Calculated properties

BaSO3 [Pm] by r2SCAN → stiffness matrix element C$_{46}$ 1.5 GPa
FeRhCoSi [F-43m, No. 216] by HISS → V/N 12.3 A^3/atom
AgCl(110) on K$_2$SiF$_6$(110) by r2SCAN+rVV10 with HSE06 band edges → valence band offset of AgCl with respect to K$_2$SiF$_6$ 4.78 eV, conduction band offset of AgCl with respect to K$_2$SiF$_6$ -3.06 eV
VO(SeO4) [C2/c] by r2SCAN → electron mass parallel to the c-axis 0.56 m_0, effective electron mass along a* 8.8 m_0, m$_e$*[010] 37 m_0